Crystal, Space group, Functional, Result
fluorite CdF2, No. 225, mBJ, calculated difference between the lowest direct gap and the fundamental band gap in mBJ 0.39 eV
YAl2AsSe6, No. 6, r2SCAN+rVV10, calculated smallest valence-to-conduction band separation at the same k-point 1.95 eV
Hf10Mo3Si, No. 194, r2SCAN, E_form -0.17 eV atom⁻¹
testibiopalladite (PdSbTe), -, PBEsol, λ⟨ω²⟩ 60 meV²; logarithmic average phonon frequency ω_log 10.9 meV